Simulation summary

YInO3 (P63cm) was studied in HSE06, where its electron Fermi-surface complexity factor calculated with the HSE06 hybrid functional equals 1, its HSE06 electron effective mass along the lightest direction equals 0.40 m_0, its m$_e$* (HSE06, heaviest direction) equals 0.42 m_0, its minimum same-k energy spacing from the lowest conduction band to the next near the conduction band minimum in HSE06 equals 0.90 eV, its assured electron complexity factor (HSE06) equals 1 and its assured electron DOS mass m$_{de}$ calculated with the HSE06 hybrid functional equals 0.40 m_0.